First-principles data

Compound	Symmetry	Functional	Conventional cell volume (hexagonal axes) [Å³]	Number of formula units Z
Hg7S3Te4	R3m, No. 160	SevenNet-0 (machine-learned potential)	1369	3